Calculated properties

Cd6Cs2S7 (P-421m) by r2SCAN+rVV10 → volume of the unit cell (Z = 2) 805.2 Å³
Mn4LuC4 (I4/m) by r²SCAN → volume of the unit cell (18 atoms) 189.7 Å³
SnHfSr2O6 (P4/mmm) by GGA-PBEsol → volume of the unit cell (Z = 1) 135.6 Å³
RhCoTi (P2/c) by r²SCAN (remark: doubtful: it relaxed to a cell whose proportions differ from the given one's by over 8%) → volume of the unit cell 322.8 Å³, number of atoms in the cell 24, volume per atom 13.45 Å³
ZnTi2Zr3 (P4/mmm) by r²SCAN → volume of the unit cell (Z = 1) 118.9 Å³
LiGeON (Pca21) by r2SCAN+rVV10 → volume of the unit cell 172.0 Å³, number of formula units Z 4
CuRuTi4 (P4/mmm) by r²SCAN → volume of the unit cell 91.61 Å³, number of atoms in the cell 6
Sn (P63/mmc) by GGA-PBE → volume of the unit cell (8 atoms) 294.1 Å³
In4SbAsBi2 (I-4) by WC → volume of the unit cell 557.5 Å³, number of formula units Z 2
Zn2Mg2S3Se (P3m1) by GGA-PBEsol → volume of the unit cell 173.3 Å³, number of formula units Z 1, volume per atom 21.67 Å³
NiZr2 (I4/mmm) by r²SCAN → volume of the unit cell (6 atoms) 111.2 Å³
In4Bi2Se9 (P21/m) by HSE06+D3 → volume of the unit cell 771.3 Å³, number of formula units Z 2
MnSe (Pnma) by GGA-PBE → volume of the unit cell (8 atoms) 116.0 Å³
AlIn2P3 (Cmc21) by GGA-PBEsol → volume of the unit cell 565.1 Å³, number of atoms in the cell 24
WMoIrAg (Pmma) by PET-OMat-S (machine-learned potential) → volume of the unit cell (Z = 2) 125.0 Å³
KHCl2 (Pnnm) by r²SCAN → volume of the unit cell 225.1 Å³, number of formula units Z 2